Simulation summary

DFT-PBEsol gives TiSnS2 (space group R-3m, rhombohedral) an electrical resistivity due to phonon scattering at 300 K along the least resistive direction of 27.81 μΩ cm, an electrical resistivity anisotropy ratio (max/min) of 1.39, a ρph(77 K) from Ziman's resistivity formula of 5.60 μΩ cm, a phonon-limited temperature coefficient of resistivity α (300 K) of 0.36 % per K, a Drude scattering time τ at 300 K of 5.7 fs and an unscreened plasma energy ħω_p calculated with the PBEsol functional of 5.30 eV.
DFT (r2SCAN) gives Rb2PbCr2O8 (space group R-3m, rhombohedral) a formation enthalpy of -1.98 eV/atom.
hybrid DFT (HSE06) predicts that TiSi2C3 (space group P3m1, trigonal) (+1.5% biaxial strain in the (0001) plane, other dimensions held) has a calculated smallest valence-to-conduction band gap at the same k-point of 2.169 eV.
phonons alone in r²SCAN, at 300 K gives YCd2In (space group P4/mmm, tetragonal) a r2SCAN electron mean free path at 300 K of 6.6 nm.
r²SCAN+rVV10 gives PaS3 (space group Pm-3m, cubic) a mean atomic volume of 35.3 A^3/atom.
rev-vdW-DF2 gives a free-standing 2D crystal of Ge2Al2S5 (space group P-3m1, trigonal) (1 layer) a cleaving energy of 0.29 J/m².
DFT-PBEsol gives Ga2InP3 (space group P3m1, trigonal) a mean atomic volume of 21.8 A^3/atom.
DFT (r2SCAN) gives Cu2TiSn (space group Fm-3m) a calculated bandgap of 0.00 eV.